DFT results

Within PET-MAD-S 1.6+D3(BJ) (machine-learned potential), CaZnSbH (#156) is found to have a volume of the unit cell (4 atoms) of 76.42 Å³ and a volume per atom of 19.11 Å³.

rubidium ruthenium mercury fluoride (Rb2RuHgF6) (#225) was studied in SevenNet-l3i5 (machine-learned potential), where its cell volume equals 896.6 Å³, its number of formula units Z equals 4 and its volume per atom equals 22.42 Å³.

CuAu-type CuInTe2 was studied in PET-OMat-S (machine-learned potential), where its unit cell volume equals 124.7 Å³ and its number of formula units Z equals 1.

Within r2SCAN+rVV10, Mo2SeS3 (P3m1) is found to have a conventional cell volume of 112.0 Å³, a number of formula units Z of 1 and a volume per atom of 18.67 Å³.

Within r2SCAN+rVV10, MnP-type PtGe (#62) is found to have a unit cell volume (8 atoms) of 129.8 Å³ and a volume per atom of 16.22 Å³.

gurimite (Ba3V2O8) was studied in r²SCAN, where its cell volume V (hexagonal axes, 39 atoms) equals 620.3 Å³.

BaSrZnWO6 (F-43m) was studied in PET-OMAD-S+D3(BJ) (machine-learned potential), where its unit-cell volume (40 atoms) equals 504.2 Å³ and its volume per atom equals 12.61 Å³.

Within r²SCAN, K2LiAgTiS4 (#1) is found to have a volume of the conventional unit cell (18 atoms) of 445.2 Å³.

calcium zinc niobium nitride (CaZn15Nb8N24) (#1) was studied in r2SCANh, where its volume of the unit cell equals 611.5 Å³ and its number of formula units Z equals 1.

chromium cobalt iridium carbide (Cr4CoIr3C2) (#8) was studied in GGA-PBEsol, where its unit-cell volume equals 216.5 Å³ and its number of atoms in the cell equals 20.

Within HSE, InAl3Ga3P4Sb3 (#8) is found to have a volume of the conventional unit cell of 685.6 Å³ and a number of formula units Z of 2.

holmium scandium antimonide (HoScSb2) (#166) was studied in MACE-MPA-0 (machine-learned potential), where its unit-cell volume (hexagonal axes, Z = 3) equals 329.0 Å³ and its volume per atom equals 27.42 Å³.